Calculated properties

Within r2SCAN meta-GGA, EuHg2 in P6/mmm, #191 is found to have a distance to the convex hull of 0.0 meV/atom, a cohesive energy of 1.59 eV atom⁻¹, a DOS(E_F) of 0.71 per eV per atom, a band value of the electronic specific heat coefficient of 5.04 mJ/(mol K²), a crystallographic density D_x of 11.48 g cm⁻³ and a spin-orbit-corrected formation energy per atom of -0.625 eV atom⁻¹.
Ta2MoCo6Al3 in P4/mmm, #123 was studied in PBEsol+DMFT, where its Sommerfeld coefficient γ equals 19.98 mJ/(mol K²).
Within r2SCAN meta-GGA, YIrC in P42/mmc, #131 is found to have a distance to the convex hull of 21 meV/atom, a cohesive energy of 6.91 eV atom⁻¹, a DOS(E_F) of 0.39 per eV per atom, a band value of the electronic specific heat coefficient of 2.73 mJ/(mol K²), a crystallographic density D_x of 9.81 g cm⁻³ and a spin-orbit-corrected formation energy per atom of -0.620 eV atom⁻¹.
ZnCr2Se2S2 in F-43m, #216 was studied in r2SCAN meta-GGA, where its Cv (T = 50 K) equals 32.2 J/(mol K), its Cv (T = 100 K) equals 88.2 J/(mol K), its Cv (T = 200 K) equals 142.1 J/(mol K), its Cv (T = 298 K) equals 158.2 J/(mol K), its Cv (T = 600 K) equals 170.1 J/(mol K) and its Cv (T = 1000 K) equals 172.9 J/(mol K).
Within r2SCAN meta-GGA, LaAg2Sn2 in P21/m, #11 is found to have a distance to the convex hull of 25 meV/atom, a cohesive energy of 3.69 eV atom⁻¹, a DOS(E_F) of 0.41 per eV per atom, a band value of the electronic specific heat coefficient of 4.85 mJ/(mol K²), a crystallographic density D_x of 7.97 g cm⁻³ and a spin-orbit-corrected formation energy per atom of -0.451 eV atom⁻¹.
Within r2SCAN meta-GGA, ZnSc3N2 in P63/mmc, #194 is found to have a distance to the convex hull of 97 meV/atom, a cohesive energy of 5.35 eV atom⁻¹, a DOS(E_F) of 0.50 per eV per atom, a band value of the electronic specific heat coefficient of 7.08 mJ/(mol K²) and a crystallographic density D_x of 4.42 g cm⁻³.
Within PBEsol+DMFT at 600 K with a fixed double counting, paramagnetic, AlTi4N3 MAX phase (double counting: fixed, bands: pbesol, kelvin: 600) is found to have a calculated paramagnetic-phase band gap from dynamical mean-field theory of 0.0 eV, a DMFT mass enhancement 1/Z of 1.18, a linear specific-heat coefficient γ (DMFT, per f.u.) of 3.0 mJ/(mol K²), a maximum single-axis long-lived local moment of the paramagnetic phase from DMFT of 0.05 μB and a maximum root-mean-square z component of the instantaneous local moment in DMFT of 1.55 μB. Measurements on AlTi4N3 (P63/mmc) find a band gap of 0 eV (a metal, no gap) and a Sommerfeld coefficient of 8.08 mJ/(mol K²).
Within r2SCAN meta-GGA, SrPd4Pt2 in I4/mmm, #139 is found to have a distance to the convex hull of 71 meV/atom, a cohesive energy of 4.58 eV atom⁻¹, a DOS(E_F) of 1.04 per eV per atom, a band value of the electronic specific heat coefficient of 17.15 mJ/(mol K²), a crystallographic density D_x of 12.29 g cm⁻³ and a spin-orbit-corrected formation energy per atom of -0.361 eV atom⁻¹.
Y2Ru2Ge2C in C2/m was studied in r2SCAN meta-GGA, where its distance to the convex hull equals 0.0 meV/atom, its cohesive energy equals 5.93 eV atom⁻¹, its DOS(E_F) equals 0.50 per eV per atom, its band value of the electronic specific heat coefficient equals 8.26 mJ/(mol K²) and its crystallographic density D_x equals 7.30 g cm⁻³.
CuAl2Si2O7F2 in Pnma was studied in r2SCAN meta-GGA, where its Cv (T = 50 K) equals 15 J/(mol K), its Cv (T = 100 K) equals 64 J/(mol K), its Cv (T = 200 K) equals 162 J/(mol K), its Cv (T = 298 K) equals 225 J/(mol K), its Cv (T = 600 K) equals 305 J/(mol K) and its Cv (T = 1000 K) equals 332 J/(mol K).
Within r2SCAN, harmonic, CaAl2SiS6 in P4/ncc, #130 is found to have an edge wavenumber ratio ν_high/ν_low for the first gap in the r2SCAN lattice vibration spectrum (1 in the absence of a gap) of 1.03, a zero-point vibrational energy (ZPVE) from the r2SCAN meta-GGA of 50.1 meV/atom and a vibrational contribution to the entropy at 298 K using the r²SCAN functional of 258 J/(mol K).
Ba2Zn2P2O in C2/m, #12 was studied in r2SCAN meta-GGA, where its phonon contribution to the entropy (T = 50 K) equals 28.7 J/(mol K), its phonon contribution to the entropy (T = 100 K) equals 84.7 J/(mol K), its phonon contribution to the entropy (T = 200 K) equals 175.0 J/(mol K), its phonon contribution to the entropy (T = 298 K) equals 238.0 J/(mol K), its phonon contribution to the entropy (T = 600 K) equals 354.9 J/(mol K) and its phonon contribution to the entropy (T = 1000 K) equals 443.1 J/(mol K).
Pt2NiSi in Fmmm was studied in PBEsol+DMFT, where its Sommerfeld coefficient γ equals 3.308 mJ/(mol K²).
Co2AgSn in P4/mmm was studied in PBEsol+DMFT, where its Sommerfeld coefficient γ equals 45.16 mJ/(mol K²).
Within r2SCAN meta-GGA, La2Ni3RuGe4 in P-4m2 is found to have a distance to the convex hull of 5 meV/atom, a cohesive energy of 5.07 eV atom⁻¹, a DOS(E_F) of 0.43 per eV per atom, a band value of the electronic specific heat coefficient of 10.1 mJ/(mol K²) and a crystallographic density D_x of 8.09 g cm⁻³.
Within r2SCAN meta-GGA, ZnCr2Se4 in Fd-3m, #227 is found to have a Cv (T = 50 K) of 42.7 J/(mol K), a Cv (T = 100 K) of 104.3 J/(mol K), a Cv (T = 200 K) of 150.5 J/(mol K), a Cv (T = 298 K) of 163.1 J/(mol K), a Cv (T = 600 K) of 171.5 J/(mol K) and a Cv (T = 1000 K) of 173.6 J/(mol K).
La6NiBi2 in P-62m, #189 was studied in r2SCAN+rVV10, where its distance to the convex hull equals 40 meV/atom, its cohesive energy equals 4.58 eV atom⁻¹, its DOS(E_F) equals 0.77 per eV per atom, its band value of the electronic specific heat coefficient equals 16.38 mJ/(mol K²), its crystallographic density D_x equals 7.61 g cm⁻³ and its spin-orbit-corrected formation energy per atom equals -0.640 eV atom⁻¹.
K2Pu2F7 in Cmmm, #65 was studied in r2SCAN meta-GGA, where its distance to the convex hull equals 56 meV/atom, its cohesive energy equals 4.88 eV atom⁻¹, its DOS(E_F) equals 0.55 per eV per atom, its band value of the electronic specific heat coefficient equals 14.3 mJ/(mol K²), its crystallographic density D_x equals 5.61 g cm⁻³ and its spin-orbit-corrected formation energy per atom equals -3.537 eV atom⁻¹.
Y2ZrRu3 in Cmmm, #65 was studied in r2SCAN meta-GGA, where its distance to the convex hull equals 19 meV/atom, its cohesive energy equals 5.92 eV atom⁻¹, its DOS(E_F) equals 0.50 per eV per atom, its band value of the electronic specific heat coefficient equals 7.02 mJ/(mol K²) and its crystallographic density D_x equals 8.46 g cm⁻³.
Within r2SCAN meta-GGA, AgHg6F12 in R-3 is found to have a distance to the convex hull of 49 meV/atom, a cohesive energy of 2.34 eV atom⁻¹, a DOS(E_F) of 0.07 per eV per atom, a band value of the electronic specific heat coefficient of 3.2 mJ/(mol K²), a crystallographic density D_x of 8.48 g cm⁻³ and a spin-orbit-corrected formation energy per atom of -1.470 eV atom⁻¹.
Ni2Rh3 in C2/m, #12 was studied in r2SCAN meta-GGA, where its distance to the convex hull equals 33 meV/atom, its cohesive energy equals 5.09 eV atom⁻¹, its DOS(E_F) equals 1.27 per eV per atom, its band value of the electronic specific heat coefficient equals 15.00 mJ/(mol K²) and its crystallographic density D_x equals 11.16 g cm⁻³.
Within PET-MAD, harmonic, at constant volume, on a structure that the potential relaxed and DFT didn't, Ni2NbSi in P63/mmc is found to have a harmonic phonon heat capacity at 298 K calculated with a machine-learned potential of 90.4 J/(mol K).
Within r2SCAN meta-GGA, ScNiSn in Pnma, #62 is found to have a distance to the convex hull of 0.0 meV/atom, a cohesive energy of 4.63 eV atom⁻¹, a DOS(E_F) of 0.44 per eV per atom, a band value of the electronic specific heat coefficient of 3.15 mJ/(mol K²), a crystallographic density D_x of 6.84 g cm⁻³ and a spin-orbit-corrected formation energy per atom of -0.647 eV atom⁻¹.
Sc5MgAu6 in Immm, #71 was studied in r2SCAN meta-GGA, where its distance to the convex hull equals 7 meV/atom, its cohesive energy equals 4.36 eV atom⁻¹, its DOS(E_F) equals 0.54 per eV per atom, its band value of the electronic specific heat coefficient equals 15.2 mJ/(mol K²), its crystallographic density D_x equals 10.35 g cm⁻³ and its spin-orbit-corrected formation energy per atom equals -0.857 eV atom⁻¹.
NaP4N7 in C2/c, #15 was studied in r2SCAN meta-GGA, where its phonon contribution to the entropy (T = 50 K) equals 4 J/(mol K), its phonon contribution to the entropy (T = 100 K) equals 24 J/(mol K), its phonon contribution to the entropy (T = 200 K) equals 80 J/(mol K), its phonon contribution to the entropy (T = 298 K) equals 137 J/(mol K), its phonon contribution to the entropy (T = 600 K) equals 283 J/(mol K) and its phonon contribution to the entropy (T = 1000 K) equals 418 J/(mol K).
Within PBEsol+DMFT, the (110) surface of ordered Zr0.5Ti0.5Fe in P4/mmm, #123 (4.3-Å-thick slab) is found to have a Sommerfeld coefficient γ of 19.642 mJ/(mol K²).
LaPt4In in F-43m, #216 was studied in r2SCAN meta-GGA, where its distance to the convex hull equals 0.0 meV/atom, its cohesive energy equals 5.74 eV atom⁻¹, its DOS(E_F) equals 0.47 per eV per atom, its band value of the electronic specific heat coefficient equals 6.72 mJ/(mol K²), its crystallographic density D_x equals 15.05 g cm⁻³ and its spin-orbit-corrected formation energy per atom equals -0.865 eV atom⁻¹.
Ag6AuGe in Amm2, #38 was studied in r2SCAN meta-GGA, where its distance to the convex hull equals 74 meV/atom, its cohesive energy equals 3.02 eV atom⁻¹, its DOS(E_F) equals 0.27 per eV per atom, its band value of the electronic specific heat coefficient equals 5.12 mJ/(mol K²), its crystallographic density D_x equals 10.99 g cm⁻³ and its spin-orbit-corrected formation energy per atom equals 0.042 eV atom⁻¹.
Within r2SCAN meta-GGA, AcPdSi3 in I4mm is found to have a distance to the convex hull of 0.0 meV/atom, a cohesive energy of 5.00 eV atom⁻¹, a DOS(E_F) of 0.23 per eV per atom, a band value of the electronic specific heat coefficient of 2.75 mJ/(mol K²), a crystallographic density D_x of 7.18 g cm⁻³ and a spin-orbit-corrected formation energy per atom of -0.675 eV atom⁻¹.
SmAm4Se5 in R-3m, #166 was studied in r2SCAN+rVV10 (remark: 4f levels left out), where its distance to the convex hull equals 2 meV/atom, its DOS(E_F) equals 0.28 per eV per atom, its band value of the electronic specific heat coefficient equals 6.7 mJ/(mol K²), its crystallographic density D_x equals 9.52 g cm⁻³ and its M_tot (excl. 4f) equals 27.80 μB per formula unit.
KRuBi2O6 in R3 (-3.6% biaxial strain in the (0001) plane, other dimensions held) was studied in PBEsol+DMFT, where its Sommerfeld coefficient γ equals 30.97 mJ/(mol K²).
Within r2SCAN meta-GGA, HfCrCo4 in F-43m, #216 is found to have a distance to the convex hull of 43 meV/atom, a cohesive energy of 4.92 eV atom⁻¹, a DOS(E_F) of 1.23 per eV per atom, a band value of the electronic specific heat coefficient of 17.40 mJ/(mol K²), a crystallographic density D_x of 9.96 g cm⁻³ and a spin-orbit-corrected formation energy per atom of -0.129 eV atom⁻¹.